Simulation summary

We ran MACE-MPA-0 (machine-learned potential) on a neutral O monovacancy (site 2 of 8) in Al2 Nb1 O8 Ta1 (Cm, #8) (relative to the pure elements, supercell of 36 atoms) and found that its defect formation enthalpy ΔHf is 5.96 eV.